When CsNpSe2 [P63/mmc] is calculated with hybrid DFT (HSE06), the calculated energy gap is 1.3 eV.

When ZnRuLaSr3O8 [Amm2] ((100) in-plane biaxial strain of -1.6%) is calculated with hybrid DFT (HSE06), the calculated energy gap is 2.3 eV.

We ran HLE17 on SnZrTiS6 [R-3] (R-3-ordered, unlike-pair fraction 0%) and found that its calculated energy gap is 0.7 eV.

We ran DFT (r2SCAN) on ZrTi4Ru5 [P4/mmm] and found that its calculated energy gap is 0.0 eV.

When Mg2Cd2SSe3 [Cm] is calculated with hybrid DFT (HSE06), the calculated energy gap is 2.4 eV.

When WAgBa2O6 [C2/m] is calculated with hybrid DFT (HSE06), the calculated energy gap is 1.9 eV.

We ran hybrid DFT (HSE06) on AlHg2AgS4 [I-42m] and found that its calculated energy gap is 1.6 eV.

When Cr3Mn3S8 [R-3m] is calculated with hybrid DFT (HSE06), the calculated energy gap is 0.0 eV.

When Ag2Ca2SeTeF2 [P4mm] is calculated with vdW-DF3-opt2, the calculated energy gap is 0.9 eV.

When GaNiPt2 [P4/mmm] (+2.25% [001]/[100] shear strain) is calculated with HSE12s, the calculated energy gap is 0.0 eV.

We ran hybrid DFT (HSE06) on TiNp3K4S8 [R-3m] and found that its calculated energy gap is 0.9 eV.

We ran hybrid DFT (HSE06) on Al5Cu3Ru [I-4m2] and found that its calculated energy gap is 0.0 eV.

We ran hybrid DFT (HSE06) on SrCd(SeO3)2 [P21/c] and found that its calculated energy gap is 5.8 eV.

We ran QSGW on SnLa2SrO6 [R3] ((0001) in-plane biaxial strain of +2%) and found that its calculated energy gap is 6.1 eV.

When CuBSSe [I212121] is calculated with hybrid DFT (HSE06), the calculated energy gap is 2.6 eV.

We ran r2SCAN50 on ZnCd2O3 [Cc] and found that its calculated energy gap is 4.4 eV.